DFT results

(110) Co<sub>3</sub>CuAl<sub>2</sub> surface in P4mm, 3.9 Å film
functional: r²SCAN
density of states within about 0.2 eV of the Fermi energy: 0.487 states/eV per atom
largest local magnetic moment (spin contribution): 1.798 μ_B

SrAg4In in F-43m
functional: r²SCAN
density of states within about 0.2 eV of the Fermi energy: 0.417 states/eV per atom
unscreened plasma energy averaged over polarisation directions: 5.091 eV
directionally averaged resistivity–mean free path product: 13.57 10⁻¹⁶ Ω m²

BaTeSe<sub>2</sub> in P4mm, -1% biaxial strain in the (001) plane
functional: GGA-PBEsol
remark: doubtful: the k-points may have missed a band edge, or a crossing of bands
density of states within about 0.2 eV of the Fermi energy: 0.016 states/eV per atom

CaLaPdCu in F-43m
functional: vdW-DF-C09
density of states within about 0.2 eV of the Fermi energy: 0.635 states/eV per atom
mean Fermi speed: 4.972 10⁵ m/s

UFe2In in Fm-3m
functional: GGA-PBEsol
remark: doubtful
density of states within about 0.2 eV of the Fermi energy: 1.619 states/eV per atom
mean Fermi speed: 1.656 10⁵ m/s
degree of spin polarisation around E<sub>F</sub>: 31.09 %
largest local magnetic moment (spin contribution): 1.369 μ_B

CaTiCu<sub>2</sub> in P4/mmm
functional: MS2
density of states within about 0.2 eV of the Fermi energy: 0.818 states/eV per atom
mean Fermi speed: 2.808 10⁵ m/s
degree of spin polarisation around E<sub>F</sub>: 21.03 %
largest local magnetic moment (spin contribution): 0.285 μ_B

CrPd<sub>3</sub> in I4/mmm, -0.8% biaxial strain in the (001) plane
functional: PBEsol+SOC
density of states within about 0.2 eV of the Fermi energy: 1.299 states/eV per atom
largest local magnetic moment (spin contribution): 2.685 μ_B
maximum absolute local orbital moment: 0.033 μ_B

rhombohedral LaFeO<sub>3</sub>, +1% uniaxial strain along [11-20]
functional: GGA-PBEsol
remark: doubtful: the cells may differ in a second way, such as a distortion that only some of them made, so their differences needn't come from the stated change
density of states within about 0.2 eV of the Fermi energy: 0.533 states/eV per atom
degree of spin polarisation around E<sub>F</sub>: -63.78 %
total energy per atom referenced to zero strain: 0.290 meV atom⁻¹

MoCo<sub>2</sub>PtSi<sub>5</sub> in Cm
functional: DFT-LDA
density of states within about 0.2 eV of the Fermi energy: 0.163 states/eV per atom

MgAuIn in F-43m
functional: GGA-PBEsol
density of states within about 0.2 eV of the Fermi energy: 0.390 states/eV per atom
mean Fermi speed: 10.80 10⁵ m/s
Voigt–Reuss–Hill shear modulus: 21.97 GPa
isotropic Young's modulus in the Voigt–Reuss–Hill (VRH) scheme: 59.94 GPa
c<sub>11</sub>: 101.0 GPa
c<sub>12</sub>: 59.86 GPa

CaPd<sub>2</sub>Sn in R-3m, +4.5% uniaxial strain along [1-100]
functional: MVS
density of states within about 0.2 eV of the Fermi energy: 0.480 states/eV per atom
mean Fermi speed: 7.302 10⁵ m/s

IrRh in P4/mmm
functional: r²SCAN
density of states within about 0.2 eV of the Fermi energy: 1.064 states/eV per atom
mean Fermi speed: 6.157 10⁵ m/s
unscreened plasma energy averaged over polarisation directions: 9.928 eV
in-plane Drude plasma frequency: 10.01 eV
Drude plasma energy ħω_p along the c axis: 9.772 eV
directionally averaged resistivity–mean free path product: 3.705 10⁻¹⁶ Ω m²

Ga<sub>4</sub>NP<sub>2</sub>Sb in R3m
functional: HSE
density of states within about 0.2 eV of the Fermi energy: 0.090 states/eV per atom

Pt<sub>3</sub>In in Cmmm
functional: r2SCAN+SOC
density of states within about 0.2 eV of the Fermi energy: 0.489 states/eV per atom
mean Fermi speed: 4.406 10⁵ m/s
relative energy vs. the Pm-3m polymorph: 92.46 meV atom⁻¹

L12 NbRu3 in Pm-3m
functional: HSE
density of states within about 0.2 eV of the Fermi energy: 0.889 states/eV per atom
mean Fermi speed: 6.093 10⁵ m/s

YbNi2Si2 in I4/mmm, -0.75% biaxial strain in the (100) plane
functional: GGA-PBEsol
density of states within about 0.2 eV of the Fermi energy: 1.382 states/eV per atom
total energy per atom referenced to zero strain: 1.202 meV atom⁻¹
direction-averaged in-plane stress σ<sub>ip</sub> (positive for tension): -1.816 GPa

RbRaF<sub>6</sub> in Pm-3, -1% uniaxial strain along [001]
functional: GGA-PBEsol
density of states within about 0.2 eV of the Fermi energy: 1.370 states/eV per atom
total energy per atom referenced to zero strain: 0.134 meV atom⁻¹
uniaxial stress σ (positive in tension): -0.315 GPa

V<sub>6</sub>MoFe in Cmmm
functional: r²SCAN
density of states within about 0.2 eV of the Fermi energy: 1.046 states/eV per atom
relative energy vs. the P4/mmm polymorph: -3.44 meV atom⁻¹

CoPt<sub>2</sub>Cu<sub>2</sub> in P-3m1, -2.4% uniaxial strain along [0001]
functional: r²SCAN
density of states within about 0.2 eV of the Fermi energy: 0.675 states/eV per atom
degree of spin polarisation around E<sub>F</sub>: -49.06 %
largest local magnetic moment (spin contribution): 2.067 μ_B
total energy per atom referenced to zero strain: 6.814 meV atom⁻¹
uniaxial stress σ (positive in tension): -6.644 GPa

Ni<sub>2</sub>Se<sub>3</sub> in R-3
functional: DFT-LDA
density of states within about 0.2 eV of the Fermi energy: 0.601 states/eV per atom

La3In2Ga in P-3m1
functional: r2SCAN+D3(BJ)
density of states within about 0.2 eV of the Fermi energy: 0.482 states/eV per atom

HfTiNS in P-3m1
functional: DFT-LDA
density of states within about 0.2 eV of the Fermi energy: 0.409 states/eV per atom

Mg<sub>4</sub>PtSi<sub>2</sub> in R-3m
functional: HSE
density of states within about 0.2 eV of the Fermi energy: 0.331 states/eV per atom

YbHg2 in P6/mmm, (10-11) surface, 10.6 Å film
functional: DFT-LDA
remark: doubtful
density of states within about 0.2 eV of the Fermi energy: 0.707 states/eV per atom